First-principles data

monoclinic BrI₅Ir₂ [Cm] / optPBE-vdW / formation energy: -0.5 eV/atom
triclinic C₁₂H₁₃ClO₄ [P-1] / r2SCAN+rVV10 / formation energy: -0.2 eV/atom